Computed values

| formula | space group | case | method | isotropic surface stress f (tensile positive) [N/m] |
|---|---|---|---|---|
| Mn<sub>2</sub>CoSn<sub>3</sub>(001) surface | No. 65 | terminated by half a layer of Sn, with Mn<sub>2</sub>CoSn beneath | r2SCAN | 1.9 |
| ZrCuGa2 | P4/mmm | (111) surface, ending in ZrCuGa2 over ZrCuGa2 | r2SCAN | 1.1 |
| Ni<sub>2</sub>In<sub>3</sub>(11-20) surface | No. 164 | Ni<sub>2</sub>In<sub>3</sub>-terminated, with Ni<sub>2</sub>In<sub>3</sub> beneath | r2SCAN | 2.0 |
| Ca3Cu2Al7 | R-3m | (0001) surface, ending in half a plane of Al over Ca | r2SCAN | 1.7 |
| Eu2PdH4 | Pnma | (010) surface, ending in H over Eu2PdH2 | r2SCAN | 0.9 |
| SrPd<sub>2</sub>Si<sub>2</sub>(103) surface | No. 139 | Pd-terminated, with Si beneath | r2SCAN | 0.3 |
| Bi<sub>3</sub>SeS<sub>3</sub>(001) surface | No. 11 | Bi-terminated, with 2 S beneath | r²SCAN+rVV10 | 0.3 |
| Ba<sub>2</sub>InSn(001) surface | No. 11 | Ba-terminated, with Sn beneath | r2SCAN | 0.3 |
| Heusler ScAu<sub>2</sub>In(110) surface | - | ScAu<sub>2</sub>In-terminated, with ScAu<sub>2</sub>In beneath | r2SCAN | 2.2 |
| hcp thallium metal(10-11) surface | - | Tl-terminated, with Tl beneath | r2SCAN | -0.1 |
| eta-Ta<sub>2</sub>N<sub>3</sub>(001) surface | No. 62 | Ta-terminated, with N beneath | r2SCAN | -4.3 |
| CaBi<sub>2</sub>O<sub>5</sub>(021) surface | No. 63 | terminated by half a layer of O, with Ca beneath | r2SCAN | 0.4 |